{"compound": "Rb5CoO2Se", "space_group": "P4/mmm", "method": "r2SCAN+rVV10 shifted to the HSE06 gap", "theoretical onset above band gap [eV]": 0.00, "onset of direct absorption at 10 per μm [eV]": 2.44, "direct absorption at 589 nm [per μm]": 0.00, "efficiency of an ideal solar cell 0.5 μm thick by direct absorption [%]": 15.2}
{"compound": "ThCr2Si2-type SrCo2P2", "method": "DFT-r2SCAN", "plasma frequency [eV]": 4.35, "rms Fermi velocity [×10⁵ m/s]": 5.05, "resistivity times mean free path [×10⁻¹⁶ Ω m²]": 13.7, "lowest plasma frequency [eV]": 2.88, "highest plasma frequency [eV]": 4.92, "resistivity times mean free path along best axis [×10⁻¹⁶ Ω m²]": 10.7}
{"compound": "intermetallic CuAg2Zn6", "space_group": "Cmmm", "method": "DFT-r2SCAN", "resistivity times mean free path along worst axis [×10⁻¹⁶ Ω m²]": 10.9}
{"compound": "barium copper oxide Ba2Cu3O6", "space_group": "P42212", "method": "DFT-r2SCAN", "bulk modulus [GPa]": 70}
{"compound": "cesium thallium vanadium chloride CsTlVCl6", "space_group": "C2", "method": "r2SCAN+U+rVV10", "effective density of valence states at 300 K [per cm³]": 1.4e+20, "distance to the next valence band of its spin [eV]": 0.15, "distance to the valence top of the other spin [eV]": 0.14}
{"compound": "Co3P6O20", "space_group": "C2221", "method": "r2SCAN+U", "energy above hull [meV/atom]": 88, "density [g/cm³]": 2.78}
{"compound": "ytterbium ruthenium oxide YbRu2O6", "space_group": "P-31m", "system": "Mössbauer hyperfine parameters of 99Ru", "method": "DFT-r2SCAN", "isomer shift against Ru metal (Ru) [mm/s]": -0.09, "quadrupole coupling (Ru) [mm/s]": -0.23, "field gradient Vzz (Ru) [×10²¹ V/m²]": -3.01, "field gradient's asymmetry (Ru)": 0.27}
{"compound": "nickel aluminum antimonide Ni5AlSb", "space_group": "P4/mmm", "method": "DFT-r2SCAN", "plasma frequency [eV]": 2.82, "rms Fermi velocity [×10⁵ m/s]": 3.42, "resistivity times mean free path [×10⁻¹⁶ Ω m²]": 24.6, "lowest plasma frequency [eV]": 2.64, "highest plasma frequency [eV]": 3.16, "resistivity times mean free path along best axis [×10⁻¹⁶ Ω m²]": 22.4}